r²SCAN run on IrPtSn2 [P-3m1] finished: principal EFG component Vzz at the Sn site = 7.45 ×10²¹ V/m², Sn-site field-gradient asymmetry parameter = 0.00
r²SCAN run on Rh2PdSn [I4/mmm] finished: principal EFG component Vzz at the Rh site = 0.54 ×10²¹ V/m², Rh-site field-gradient asymmetry parameter = 0.00, principal EFG component Vzz at the Pd site = -0.04 ×10²¹ V/m², principal EFG component Vzz at the Sn site = -3.67 ×10²¹ V/m², Sn-site field-gradient asymmetry parameter = 0.00
r²SCAN run on ScAuIn2 [I4/mmm] finished: principal EFG component Vzz at the Sc site = 0.23 ×10²¹ V/m², Sc-site field-gradient asymmetry parameter = 0.00, modulus of the scandium nuclear quadrupole coupling e²Qq/h = 1.24 MHz, max. NQR freq. (Sc) = 0.265 MHz
r2SCAN+U run on BiCrO4 [Fddd] finished: principal EFG component Vzz at the Bi site = -2.33 ×10²¹ V/m², Bi-site field-gradient asymmetry parameter = 0.20, modulus of the bismuth nuclear quadrupole coupling e²Qq/h = 23.7 MHz, max. NQR freq. (Bi) = 3.94 MHz, principal EFG component Vzz at the Cr site = 9.19 ×10²¹ V/m², Cr-site field-gradient asymmetry parameter = 0.57
r2SCAN+U run on CaMg14CrO16 [Pmmm] finished: principal EFG component Vzz at the Ca site = -4.38 ×10²¹ V/m², Ca-site field-gradient asymmetry parameter = 0.08, modulus of the calcium nuclear quadrupole coupling e²Qq/h = 4.32 MHz, max. NQR freq. (Ca) = 0.926 MHz, principal EFG component Vzz at the Cr site = 5.39 ×10²¹ V/m², Cr-site field-gradient asymmetry parameter = 0.83
r2SCAN+U+rVV10 run on K4W2OCl10 [I4/mmm] finished: principal EFG component Vzz at the W site = -18.8 ×10²¹ V/m², W-site field-gradient asymmetry parameter = 0.00, principal EFG component Vzz at the O site = -0.89 ×10²¹ V/m², O-site field-gradient asymmetry parameter = 0.05, modulus of the oxygen nuclear quadrupole coupling e²Qq/h = 0.548 MHz, max. NQR freq. (O) = 0.164 MHz
r²SCAN run on Mg2AuZn [P4/mmm] finished: principal EFG component Vzz at the Mg site = -0.09 ×10²¹ V/m², Mg-site field-gradient asymmetry parameter = 0.11, modulus of the magnesium nuclear quadrupole coupling e²Qq/h = 0.415 MHz, max. NQR freq. (Mg) = 0.124 MHz, principal EFG component Vzz at the Zn site = -0.15 ×10²¹ V/m², Zn-site field-gradient asymmetry parameter = 0.15
r²SCAN run on CaGdGa3O7 [Cmm2] finished: principal EFG component Vzz at the Ca site = -4.03 ×10²¹ V/m², Ca-site field-gradient asymmetry parameter = 0.43, modulus of the calcium nuclear quadrupole coupling e²Qq/h = 3.97 MHz, max. NQR freq. (Ca) = 0.835 MHz, principal EFG component Vzz at the Gd site = -24.4 ×10²¹ V/m², Gd-site field-gradient asymmetry parameter = 0.02
r²SCAN run on HfWMn2 [P4/mmm] finished: principal EFG component Vzz at the Mn site = 0.46 ×10²¹ V/m², Mn-site field-gradient asymmetry parameter = 0.00, modulus of the manganese nuclear quadrupole coupling e²Qq/h = 3.70 MHz, max. NQR freq. (Mn) = 1.11 MHz
r²SCAN run on Sr2AgGaN [P2_1/m] finished: principal EFG component Vzz at the N site = 0.88 ×10²¹ V/m², N-site field-gradient asymmetry parameter = 0.31, modulus of the nitrogen nuclear quadrupole coupling e²Qq/h = 0.434 MHz, max. NQR freq. (N) = 0.359 MHz
r²SCAN run on Hf2FePdSb2 [I-42d] finished: principal EFG component Vzz at the Hf site = -6.71 ×10²¹ V/m², Hf-site field-gradient asymmetry parameter = 0.84, modulus of the hafnium nuclear quadrupole coupling e²Qq/h = 547 MHz, max. NQR freq. (Hf) = 108 MHz, principal EFG component Vzz at the Fe site = 0.40 ×10²¹ V/m², Fe-site field-gradient asymmetry parameter = 0.00
r2SCAN+rVV10 run on Ba5Te4I [Immm] finished: principal EFG component Vzz at the I site = 1.63 ×10²¹ V/m², I-site field-gradient asymmetry parameter = 0.65, modulus of the iodine nuclear quadrupole coupling e²Qq/h = 27.2 MHz, max. NQR freq. (I) = 7.62 MHz
r²SCAN run on KGaAsH [P3m1] finished: principal EFG component Vzz at the K site = -0.068 ×10²¹ V/m², K-site field-gradient asymmetry parameter = 0.00, modulus of the potassium nuclear quadrupole coupling e²Qq/h = 0.099 MHz, max. NQR freq. (K) = 0.050 MHz, principal EFG component Vzz at the Ga site = -2.94 ×10²¹ V/m², Ga-site field-gradient asymmetry parameter = 0.00
r²SCAN run on La2MgRh4Si3 [P-4m2] finished: principal EFG component Vzz at the La site = -6.39 ×10²¹ V/m², La-site field-gradient asymmetry parameter = 0.79, modulus of the lanthanum nuclear quadrupole coupling e²Qq/h = 31.8 MHz, max. NQR freq. (La) = 6.37 MHz, principal EFG component Vzz at the Mg site = 0.59 ×10²¹ V/m², Mg-site field-gradient asymmetry parameter = 0.00
r²SCAN run on Sr2Pd3In [R-3m] finished: principal EFG component Vzz at the Sr site = 1.92 ×10²¹ V/m², Sr-site field-gradient asymmetry parameter = 0.00, modulus of the strontium nuclear quadrupole coupling e²Qq/h = 14.2 MHz, max. NQR freq. (Sr) = 2.36 MHz, principal EFG component Vzz at the Pd site = -9.02 ×10²¹ V/m², Pd-site field-gradient asymmetry parameter = 0.38
r2SCAN+U run on cubic SrVO3 finished: principal EFG component Vzz at the Sr site = 0.00 ×10²¹ V/m², principal EFG component Vzz at the V site = 0.00 ×10²¹ V/m², principal EFG component Vzz at the O site = 3.57 ×10²¹ V/m², O-site field-gradient asymmetry parameter = 0.00, modulus of the oxygen nuclear quadrupole coupling e²Qq/h = 2.21 MHz, max. NQR freq. (O) = 0.663 MHz
r2SCAN+rVV10 run on CsTlAgI3 [P2_1/m] finished: principal EFG component Vzz at the Ag site = -1.45 ×10²¹ V/m², Ag-site field-gradient asymmetry parameter = 0.64
r2SCAN+rVV10 run on KCmSiS4 [P2_1] finished: principal EFG component Vzz at the K site = 0.88 ×10²¹ V/m², K-site field-gradient asymmetry parameter = 0.35, modulus of the potassium nuclear quadrupole coupling e²Qq/h = 1.29 MHz, max. NQR freq. (K) = 0.657 MHz, principal EFG component Vzz at the Si site = -1.15 ×10²¹ V/m², Si-site field-gradient asymmetry parameter = 0.43
r²SCAN run on V2MnCoIr2Al2 [P-4m2] finished: principal EFG component Vzz at the V site = -0.87 ×10²¹ V/m², V-site field-gradient asymmetry parameter = 0.72, modulus of the vanadium nuclear quadrupole coupling e²Qq/h = 1.10 MHz, max. NQR freq. (V) = 0.222 MHz, principal EFG component Vzz at the Mn site = -0.57 ×10²¹ V/m², Mn-site field-gradient asymmetry parameter = 0.00
r2SCAN+rVV10 run on Tl(H2S)(SH) [P-1] finished: principal EFG component Vzz at the Tl site = 17.2 ×10²¹ V/m², Tl-site field-gradient asymmetry parameter = 0.70
r2SCAN+rVV10 run on Tl3CeAc2Te6 [C2/m] finished: principal EFG component Vzz at the Ac site = 3.99 ×10²¹ V/m², Ac-site field-gradient asymmetry parameter = 0.16
r²SCAN run on LaMgMnGe2 [I-4m2] finished: principal EFG component Vzz at the Ge site = 10.4 ×10²¹ V/m², Ge-site field-gradient asymmetry parameter = 0.07, modulus of the germanium nuclear quadrupole coupling e²Qq/h = 49.3 MHz, max. NQR freq. (Ge) = 8.22 MHz
r²SCAN run on LaRuAl [Pnma] finished: principal EFG component Vzz at the La site = -5.30 ×10²¹ V/m², La-site field-gradient asymmetry parameter = 0.98, modulus of the lanthanum nuclear quadrupole coupling e²Qq/h = 26.4 MHz, max. NQR freq. (La) = 5.07 MHz, principal EFG component Vzz at the Ru site = -7.86 ×10²¹ V/m², Ru-site field-gradient asymmetry parameter = 0.10
r²SCAN run on Ca4Ag3Sn [Pmm2] finished: principal EFG component Vzz at the Sn site = 13.8 ×10²¹ V/m², Sn-site field-gradient asymmetry parameter = 0.28